First-principles data

1. ordered Ga0.5Al0.5P0.5Sb0.5 (Cm, monoclinic): MACE-MPA-0 (machine-learned potential) Hill-averaged shear modulus GH 33.42 GPa, E_VRH 86.22 GPa, ν_VRH 0.290, hardness (Vickers, empirical estimate) 5.046 GPa, longitudinal wave velocity of the polycrystalline aggregate 5.219 km/s, aggregate shear-wave velocity VS 2.838 km/s
2. LaHg2Cd (Fm-3m, cubic): DFT-LDA Hill-averaged shear modulus GH 20.75 GPa, E_VRH 57.07 GPa, second-order elastic constant C11 97.81 GPa, second-order elastic constant C12 65.34 GPa, second-order elastic constant C44 24.46 GPa, ν_VRH 0.375
3. SrAg2Se2 (I4/mmm, tetragonal): GGA-PBEsol Hill-averaged shear modulus GH 19.59 GPa, E_VRH 53.11 GPa, second-order elastic constant C11 102.1 GPa, second-order elastic constant C12 38.36 GPa, second-order elastic constant C13 40.86 GPa
4. ordered Si0.5Sn0.25Ge0.25 (P-4m2, tetragonal), SL with (m, n) = (2, 2): GGA-PBEsol Hill-averaged shear modulus GH 45.42 GPa, E_VRH 112.0 GPa, ν_VRH 0.233, hardness (Vickers, empirical estimate) 6.858 GPa, longitudinal wave velocity of the polycrystalline aggregate 5.521 km/s, aggregate shear-wave velocity VS 3.257 km/s
5. ordered Ca2NCl0.5I0.5 (R-3m, rhombohedral): PET-OMat-S+D3(BJ) (machine-learned potential) Hill-averaged shear modulus GH 40.45 GPa, E_VRH 98.48 GPa, second-order elastic constant C11 126.4 GPa, second-order elastic constant C12 33.19 GPa, second-order elastic constant C13 25.86 GPa, second-order elastic constant C33 103.6 GPa
6. Cs2TlInCl6 (P4/mmm): PET-OMAD-S (machine-learned potential) Hill-averaged shear modulus GH 8.78 GPa, E_VRH 23.40 GPa, second-order elastic constant C11 45.94 GPa, second-order elastic constant C12 11.87 GPa, second-order elastic constant C13 12.08 GPa, second-order elastic constant C33 45.75 GPa
7. SrCa4Bi2O2 (Pmm2, orthorhombic): GGA-PBEsol Hill-averaged shear modulus GH 31.70 GPa, E_VRH 79.15 GPa, ν_VRH 0.248, longitudinal wave velocity of the polycrystalline aggregate 4.251 km/s, aggregate shear-wave velocity VS 2.459 km/s
8. In2AlPAs2 (Pm, monoclinic): PET-OMAD-S (machine-learned potential) Hill-averaged shear modulus GH 28.87 GPa, E_VRH 74.93 GPa, ν_VRH 0.298, hardness (Vickers, empirical estimate) 4.359 GPa, longitudinal wave velocity of the polycrystalline aggregate 4.589 km/s, aggregate shear-wave velocity VS 2.463 km/s
9. Cd3Zn3S4Se2 (P3m1, trigonal): MACE-MPA-0 (machine-learned potential) Hill-averaged shear modulus GH 20.00 GPa, E_VRH 53.45 GPa, second-order elastic constant C11 81.19 GPa, second-order elastic constant C12 43.50 GPa, second-order elastic constant C13 34.15 GPa, second-order elastic constant C33 104.4 GPa
10. PbCdSn2Te4 (C2/m, monoclinic): PET-OMat-S (machine-learned potential) Hill-averaged shear modulus GH 13.98 GPa, E_VRH 37.54 GPa, ν_VRH 0.343, longitudinal wave velocity of the polycrystalline aggregate 2.929 km/s, aggregate shear-wave velocity VS 1.432 km/s, θD from the mean sound velocity 150.1 K
11. Cs2NaSbBr6 (Fm-3m, cubic): BEEF-vdW Hill-averaged shear modulus GH 8.52 GPa, E_VRH 21.51 GPa, second-order elastic constant C11 29.30 GPa, second-order elastic constant C12 8.02 GPa, second-order elastic constant C44 7.34 GPa
12. BaLaTe2 (P4/mmm, tetragonal): MACE-MPA-0 (machine-learned potential) Hill-averaged shear modulus GH 23.44 GPa, E_VRH 59.35 GPa, second-order elastic constant C11 69.75 GPa, second-order elastic constant C12 44.58 GPa, second-order elastic constant C13 10.41 GPa, second-order elastic constant C33 110.4 GPa
13. wolframite-type gallium orthotantalate: MACE-MPA-0 (machine-learned potential) Hill-averaged shear modulus GH 81.19 GPa, E_VRH 212.6 GPa, ν_VRH 0.309, longitudinal wave velocity of the polycrystalline aggregate 6.088 km/s, aggregate shear-wave velocity VS 3.201 km/s, θD from the mean sound velocity 479.3 K
14. InCl3 (C2/m): vdW-DF-C09 Hill-averaged shear modulus GH 9.91 GPa, E_VRH 25.35 GPa, ν_VRH 0.279
15. TiMoFe (Imma, orthorhombic): SevenNet-0 (machine-learned potential) Hill-averaged shear modulus GH 47.47 GPa, E_VRH 130.7 GPa, ν_VRH 0.377, longitudinal wave velocity of the polycrystalline aggregate 5.632 km/s, aggregate shear-wave velocity VS 2.505 km/s, θD from the mean sound velocity 344.2 K
16. Ta3GeC (Cmcm, orthorhombic): PET-OMAD-S (machine-learned potential) Hill-averaged shear modulus GH 96.44 GPa, E_VRH 252.2 GPa, ν_VRH 0.308, longitudinal wave velocity of the polycrystalline aggregate 4.891 km/s, aggregate shear-wave velocity VS 2.578 km/s, θD from the mean sound velocity 353.0 K